First-principles data

Calculations on La6Ir3Pt (space group P21/m) with r²SCAN yield a hull distance of 3 meV/atom, an atomization energy per atom of 5.90 eV atom⁻¹, an electronic density of states at the Fermi level N(EF) of 0.63 per eV per atom, a bare Sommerfeld coefficient of 14.8 mJ/(mol K²), a mass density of 9.13 g/cc and a ΔEf with SOC of -0.798 eV atom⁻¹.
With r²SCAN, we obtain for orthorhombic Zn3CuRu (space group Cmcm) a hull distance of 88 meV/atom, an atomization energy per atom of 2.98 eV atom⁻¹, an electronic density of states at the Fermi level N(EF) of 0.37 per eV per atom, a bare Sommerfeld coefficient of 4.40 mJ/(mol K²) and a mass density of 9.12 g/cc.
With r²SCAN, we obtain for tetragonal MgY3La4 (space group P4/mmm) a hull distance of 35 meV/atom, an atomization energy per atom of 3.73 eV atom⁻¹, an electronic density of states at the Fermi level N(EF) of 0.93 per eV per atom, a bare Sommerfeld coefficient of 17.52 mJ/(mol K²) and a mass density of 5.01 g/cc.
With r²SCAN, we obtain for rhombohedral AuPd3Ca2 (space group R-3m) a hull distance of 0.0 meV/atom, an atomization energy per atom of 4.06 eV atom⁻¹, an electronic density of states at the Fermi level N(EF) of 0.39 per eV per atom, a bare Sommerfeld coefficient of 5.46 mJ/(mol K²), a mass density of 8.53 g/cc and a ΔEf with SOC of -0.752 eV atom⁻¹.
Calculations on monoclinic Zr2Te (space group C2/m) with r2SCAN+rVV10 yield a hull distance of 48 meV/atom, an atomization energy per atom of 5.55 eV atom⁻¹, an electronic density of states at the Fermi level N(EF) of 0.56 per eV per atom, a bare Sommerfeld coefficient of 3.96 mJ/(mol K²), a mass density of 6.91 g/cc and a ΔEf with SOC of -0.720 eV atom⁻¹.
With r²SCAN, we obtain for orthorhombic IrRh3Nb4 (space group Pmmm) a hull distance of 45 meV/atom, an atomization energy per atom of 6.64 eV atom⁻¹, an electronic density of states at the Fermi level N(EF) of 0.79 per eV per atom, a bare Sommerfeld coefficient of 14.88 mJ/(mol K²), a mass density of 11.55 g/cc and a ΔEf with SOC of -0.488 eV atom⁻¹.
With r²SCAN, we obtain for tetragonal Bi2LaO4Te (space group P4/mmm) a hull distance of 37 meV/atom, an atomization energy per atom of 4.64 eV atom⁻¹, an electronic density of states at the Fermi level N(EF) of 0.14 per eV per atom, a bare Sommerfeld coefficient of 2.56 mJ/(mol K²), a mass density of 7.74 g/cc and a ΔEf with SOC of -1.768 eV atom⁻¹.
With r²SCAN, we obtain for tetragonal BiAu4Pd4 (space group I4/mmm) a hull distance of 40 meV/atom, an atomization energy per atom of 3.72 eV atom⁻¹, an electronic density of states at the Fermi level N(EF) of 0.34 per eV per atom, a bare Sommerfeld coefficient of 7.11 mJ/(mol K²), a mass density of 15.3 g/cc and a ΔEf with SOC of -0.096 eV atom⁻¹.